Computed values

ScZrN (P-6m2) by r2SCAN → plasma frequency ωp 2.2 eV, r.m.s. band velocity at the Fermi level 0.31 ×10⁶ m/s, logarithmic average phonon frequency ω_log 12 meV, Allen–Dynes root-mean-square phonon frequency ω2 22 meV, λ⟨(ħω)²⟩ 160 meV², phonon energy at 50% of the integrated e-ph coupling strength λ 11 meV
MgV0.5Al1.5O4 (I4_1/amd, no. 141), configurationally random alloy by r²SCAN+U → E_mix 10.6 meV/atom, interaction parameter Ω 0.197 eV per shared site, volumetric mass density 3.75 g cm⁻³, (V − V_Vegard)/V_Vegard 0.2 %
Fm-3m Al(111) on Pmn21 WTe2(001) by r²SCAN+rVV10 → separation work 0.431 J m-2, minimum distance across the interface d_min 3.08 Å, contact potential -0.529 eV
Rh2Ni3 (Immm, no. 71), -1% biaxial strain in the (100) plane by LDA → mean density of states in a window of roughly ±0.2 eV centred on EF 2.040 states/eV per atom, maximum local spin moment 0.000 Bohr magnetons
Fm-3m NdS(100) on I4/mmm Ba2HfS4(001) by r²SCAN+rVV10 (remark: this method failed a lab check: work of separation) → separation work 0.668 J m-2
PbSiGe6 (I-4, no. 82) by HSE06 (remark: doubtful) → theoretical energy gap 0.21 eV
C14H12CuN2O8S2 (P-1, no. 2) by r²SCAN+rVV10 → magnitude of e²qQ/h at the Cu site 81.1 MHz, highest nuclear quadrupole resonance frequency of copper 40.8 MHz, Vzz at the S nucleus 2.89 ×10²¹ V/m², EFG asymmetry parameter η at the S site 0.72, magnitude of e²qQ/h at the S site 4.86 MHz, highest nuclear quadrupole resonance frequency of sulfur 2.63 MHz
Sc4Se3SCl4 (Fmm2, no. 42), +2% biaxial strain in the (001) plane by rVV10 → V/N 25.3 A^3/atom
MnThN3 (Pm-3m, no. 221), double counting: following, bands: pbesol, kelvin: 600 by PBEsol+DMFT at 600 K, paramagnetic → theoretical paramagnetic-phase band gap from dynamical mean-field theory 0.0 eV, m*/m_DFT from DMFT 2.79, DMFT Sommerfeld coefficient Cel/T per formula unit 35.5 mJ/(mol K²), largest screened local moment along one axis from paramagnetic DMFT 1.61 Bohr magnetons, maximum DMFT instantaneous local moment √⟨m_z²⟩ 2.37 Bohr magnetons
Ba4SnP4 (P42/nmc) by HSE06 → theoretical energy gap 1.06 eV
Cs2Cu2US4 (C2/m, no. 12) by r²SCAN+rVV10 → magnitude of the spin contribution to the uranium magnetic moment in the presence of SOC 1.79 Bohr magnetons
Ba3Ga4O9 (R-3m, no. 166) by rVV10 → theoretical energy gap 2.05 eV
10H-SiC (P3m1, no. 156), -0.5% biaxial strain in the (10-10) plane by r2SCAN → lowest optical-branch frequency at the BZ center (negative for an imaginary mode) 93.98 1/cm, ⟨ε∞⟩ 6.591, directionally averaged long-wavelength refractive index 2.567 [experimental value: unstrained SiC (wurtzite, P63mc): refractive index = 2.648 (at 589.5 nm); unstrained SiC (zincblende, F-43m): electronic permittivity = 6.48]
Fe13Co3 (Amm2, no. 38) by r2SCAN → ρλ figure of merit along the worst transport axis 10.8 ×10⁻¹⁶ Ω m², charge-current spin polarization Pj 62 %
Cs4AuBr7 (C2/m, no. 12) by r²SCAN+rVV10 → avg. Bader vol. (Cs) 39.6 Å3, avg. Bader vol. (Au) 28.8 Å3, avg. Bader vol. (Br) 41.1 Å3
YNi2Sn2 (C2/m) by r2SCAN → ħω_p 4.82 eV, r.m.s. Fermi speed 5.18 ×10⁵ m/s, interconnect figure of merit ρλ 11.5 ×10⁻¹⁶ Ω m², minimum unscreened plasma frequency 4.64 eV, largest principal plasma frequency 5.01 eV, ρ0λ along the best axis 11.0 ×10⁻¹⁶ Ω m²
Ti3P-type Nb3Si(1 1 0) slab by r²SCAN+rVV10 → work function 3.74 eV
double perovskite Sr2GdNbO6 by r2SCAN → me* 0.92 m₀
NaY(BH4)4 (Cmcm, no. 63), n-type carriers by HSE06 with spin–orbit coupling → peak τ-scaled power factor σS²/τ at 300 K 6.1 ×10¹⁰ W/(m K² s), peak τ-scaled power factor σS²/τ at 600 K 15 ×10¹⁰ W/(m K² s), peak τ-scaled power factor σS²/τ at 900 K 23 ×10¹⁰ W/(m K² s)
Mg8Au2Ge (Immm) by r2SCAN → ρλ figure of merit along the worst transport axis 21.1 ×10⁻¹⁶ Ω m²
Pb4Sn4Se2Te3S3 (C2/m) by HSE06 → ΔEf -0.40 eV per atom
SrPdCuZn (R3m, no. 160) by r2SCAN → Vzz at the Sr nucleus -7.56 ×10²¹ V/m², EFG asymmetry parameter η at the Sr site 0.00, magnitude of e²qQ/h at the Sr site 55.8 MHz, highest nuclear quadrupole resonance frequency of strontium 9.29 MHz, Vzz at the Pd nucleus 8.09 ×10²¹ V/m², EFG asymmetry parameter η at the Pd site 0.00
CuGaSeS (Cc) by r2SCAN → E above hull 5 meV/atom, cohesive energy 3.69 eV per atom, volumetric mass density 5.04 g cm⁻³
TlAuTc2O8 (C2/m, no. 12) by r²SCAN+rVV10 → E(VB) − E(VB−1) 1.40 eV